Simulation summary

half-Heusler BiCuMg / DFT-PBEsol (remark: without LO-TO splitting) / highest-frequency Γ mode without LO–TO splitting: 195 cm^-1
rhombohedral K2Na2P2Zn (R-3m, #166) / DFT-HSE06 / calculated electronic band gap: 1.6 eV
LiAl2SbO6 (R3) / DFT-r2SCAN / mass density: 4.86 g cm⁻³ / cohesive energy (E_coh): 5.35 eV/atom
orthorhombic AsGa3S3 (Amm2, #38) / DFT-r2SCAN / net spin moment: 0.0 μ_B/atom
cubic HfPt2Sn (Fm-3m, #225), cell parameters taken from HfNi2Sn / DFT (LDA) / average DOS within approximately ±0.2 eV of the Fermi level: 0.442 states/eV per atom / mean Fermi velocity ⟨v_F⟩: 6.583 10⁵ m/s
Sr2CdF6 (P-62m) / DFT-HSE06 / calculated electronic band gap: 7.2 eV
rhombohedral molybdenum(III) oxide (Mo2O3) (R-3c, #167), double counting: following, kelvin: 600 / PBEsol+DMFT at 600 K / magnetic-ion contribution to the states at the poorer edge of the DMFT gap (0 if there is no gap or a wide band sets it): 0.0 %
Mn2NiCu2 (I4/mmm), double counting: fixed, kelvin: 600 / PBEsol+DMFT at 600 K with a fixed double counting, paramagnetic / energy gap from paramagnetic DMFT: 0.0 eV / largest PM-state long-lived site magnetic moment along one axis calculated with DMFT: 3.6 μ_B / maximum DMFT instantaneous local moment √⟨m_z²⟩: 3.77 μ_B
zinc-blende InAs (F-43m) / DFT-PBEsol / Hill shear modulus: 26.52 GPa / Hill Young's modulus E_H: 68.72 GPa / C11: 78.95 GPa / C12: 44.65 GPa / C44: 35.51 GPa / Poisson's ratio (Hill): 0.296; vs expt.: shear modulus = 31.4 GPa (zincblende, isotropic polycrystal average), Young's modulus = 76 GPa (polycrystal), C11 = 83.3 GPa (cubic, 298 K), C12 = 45.3 GPa (cubic, 298 K), C44 = 39.5 GPa (single crystal, 293 K, ultrasonic), Poisson's ratio = 0.3
B2 CoAl (Pm-3m), +2.25% uniaxial strain along [110] / BLYP (remark: doubtful) / mean Fermi velocity ⟨v_F⟩: 2.720 10⁵ m/s
trigonal germanium phosphide (GeP) (P3m1, #156) / r²SCAN+D4 / mass density: 3.88 g cm⁻³ / energy above the lowest-energy combination of other phases: 116 meV per atom / N(E_F): 0.18 per eV per atom; vs expt.: GeP (tetragonal high-pressure phase (distorted NaCl), quenched, I4mm): density = 4.9 g/cm³ (X-ray density)
hexagonal NRh3Zr5 (P63/mcm, #193) / a learned potential, quasi-harmonic to first order, on a structure that the potential relaxed and DFT didn't / α_c (300 K, MLIP): 16.8 ×10⁻⁶ K⁻¹
hexagonal yttrium oxysulfide / DFT-PBE / mass density: 4.84 g cm⁻³ / energy above the lowest-energy combination of other phases: -90 meV per atom / cohesive energy (E_coh): 6.74 eV/atom; vs expt.: density = 4.9 g/cm³ (Tb-activated phosphor)
tetragonal Al3BeY (I4mm, #107) / phonons alone in r²SCAN, at 300 K / r2SCAN electron mean free path at 300 K: 11.5 nm
cubic CoGeLiMn (F-43m, #216) / DFT-PBE / mass density: 6.76 g cm⁻³ / energy above the lowest-energy combination of other phases: 64 meV per atom / cohesive energy (E_coh): 3.76 eV/atom / N(E_F): 0.45 per eV per atom
rhombohedral CGaNbTi (R-3m, #166) / DFT-r2SCAN / mass density: 6.60 g cm⁻³ / energy above the lowest-energy combination of other phases: 68 meV per atom / cohesive energy (E_coh): 6.08 eV/atom / N(E_F): 0.36 per eV per atom